Simulation summary

Si2V2W (space group P4/mbm); r2SCAN meta-GGA; mean interband ε2 from 800 to 2500 nm 39
Bi2FeHo6 (space group P-62m); r2SCAN+rVV10; mean interband ε2 from 800 to 2500 nm 29